DFT results

LiUI4Br2 (space group C2/m, No. 12)
functional: r2SCAN+rVV10
energy separation to the next valence band of the same spin: 0.05 eV

Cu2NpIrO8 (space group Cmmm)
functional: r2SCAN+U
energy above the hull (EAH): 52 meV per atom
ρ: 8.00 g/cm^3
DFT+SOC formation energy: -1.550 eV atom⁻¹

BaSn3S4 (space group Cmmm, No. 65)
functional: PET-OMat-S (machine-learned potential)
bulk modulus B0: 49 GPa

Pd9Ag2Sb (space group P4/mmm)
functional: r2SCAN
g(EF): 0.68 per eV per atom

Tl3Cd2F7 (space group I4/mmm, No. 139)
functional: r2SCAN
energy above the hull (EAH): 18 meV per atom
cohesive energy per atom: 3.39 eV atom⁻¹
ρ: 7.40 g/cm^3
DFT+SOC formation energy: -2.128 eV atom⁻¹

SnAs (space group I4mm, No. 107)
functional: r2SCAN
DOS near EF (about ±0.4 eV): 0.271 states/eV per atom

HfSnO4 (space group P2/c, No. 13)
functional: PBEsol
remark: without LO-TO splitting
highest optical phonon frequency at Γ: 767 1/cm

In5Ge (space group Cmmm)
functional: r2SCAN
n(In 5s) per atom summed over filled states: 1.3
DOS-weighted average of E − EF over occupied In 5s states: -4.66 eV
n(In 5p) per atom summed over filled states: 1.7
DOS-weighted average of E − EF over occupied In 5p states: -3.69 eV
n(Ge 4s) per atom summed over filled states: 1.6
DOS-weighted average of E − EF over occupied Ge 4s states: -7.65 eV

Sr2MgBiSb (space group Cmc21, No. 36), Vac_Sr, 4a position (0, 0.03, 0), optimal growth conditions for forming this defect
functional: r2SCAN+rVV10 with HSE06 band edges
charge-state +2 formation energy (EF at the VB maximum): 2.59 eV
charge-state 0 formation energy (EF at the VB maximum): 2.43 eV
charge-state -1 formation energy (EF at the VB maximum): 2.45 eV
charge-state -2 formation energy (EF at the VB maximum): 2.55 eV

NaBS2(11-20) surface (space group R-3c, No. 167), terminated by Na (out of Na2S) over NaS (out of Na2S) and S
functional: r2SCAN
shift of the outer Na atoms toward the vacuum, relative to the slab midplane: -0.50 Å

ZrTaSb(101) surface (space group I4/mmm, No. 139), terminated by half a plane of Ta over Sb
functional: r2SCAN
specific surface energy: 1.85 J m⁻²

Tl3Ca2USe6 (space group C2/m)
functional: r2SCAN+rVV10
root-mean-square displacement of thallium atoms along a at 298 K: 0.155 Å
u_rms(Tl) along b at 298 K: 0.151 Å
rms thermal displacement of Tl atoms parallel to c at 298 K: 0.157 Å
root-mean-square displacement of calcium atoms along a at 298 K: 0.101 Å
u_rms(Ca) along b at 298 K: 0.101 Å
rms thermal displacement of Ca atoms parallel to c at 298 K: 0.128 Å

Li6Eu2P5 (space group I4/mmm, No. 139)
functional: r2SCAN
shortest P–P distance: 2.22 Å
first-neighbor distance r(Li–P): 2.44 Å
first-neighbor distance r(Eu–P): 3.06 Å

SnSbSe2F (space group C2/m, No. 12)
functional: HSE06+D3
atomic volume: 23.0 Å^3/atom

CaSeO4 (space group Cmce), at 600 K
functional: r2SCAN
size of cubic forces relative to harmonic forces in per cent for classical thermal motion: 21
percent 4-phonon contribution to τ⁻¹ of heat-carrying phonons: 20
coherence contribution to lattice thermal conductivity in percent: 27

Ni7Au2 (space group P-31m, No. 162)
functional: r2SCAN
DOS(EF) (with SOC): 1.22 per eV per atom